orthorhombic Sr-Pd-Au-Sn compound Sr₃Pd₂Au₂Sn₄ (Immm, No. 71) | DFT-r2SCAN | zz component of the Pd electric-field-gradient tensor in its principal axis system: 4.29 ×10²¹ V/m² | Pd quadrupolar asymmetry parameter η_Q: 0.00 | magnitude of the Pd quadrupole coupling constant: 68.5 MHz | maximum palladium nuclear quadrupole resonance (NQR) frequency: 20.6 MHz
Na6PtGe2 (R-3m) | DFT-r2SCAN | electronic DOS at the Fermi energy: 0.20 per eV per atom
tetragonal As₂ErP₂Pd₂Y (P4mm, No. 99), 1/1 SL | MS1 (remark: doubtful: the run may have ended in a false, metastable or unconverged electronic or spin state) | DOS within ~0.4 eV of E_F: 0.933 states/eV per atom | spin polarization around the Fermi energy: -30.36 % | max. atomic spin moment m_s: 2.809 μB
tetragonal strontium lutetium oxide Sr₃Lu₂O₆ (I4/mmm, No. 139) | DFT-r2SCAN | density of states effective mass for electrons: 0.42 m_0 | N_c at 300 K: 6.8e+18 cm⁻³ | splitting between the lowest and second-lowest conduction bands: 1.13 eV | effective mass of holes: 2.0 m_0 | hole density-of-states effective mass: 5.9 m_0 | hole effective density of states (Nv) at 300 K: 3.6e+20 cm⁻³
monoclinic potassium molybdenum oxide K₂MoO₄ (111̄) surface (C2/m, No. 12) | DFT-r2SCAN | surface formation energy: 0.3 J m⁻²
Sc7Co2Se2 (Imm2) | optPBE-vdW (remark: doubtful: it includes the strain energy of another functional's geometry) | heat of formation: -0.8 eV per atom
tetragonal ordered LiIn₀.₇₅Ga₀.₂₅ (P4/mmm, No. 123), at the lattice parameters of Mg₄In₃Ga | optB86b-vdW | DOS within ~0.2 eV of E_F: 0.360 states/eV per atom
CaTeSe2 (P4/mmm) | r²SCAN+rVV10 | bulk resistivity times mean free path along the axis where the product is largest: 12.4 ×10⁻¹⁶ Ω m²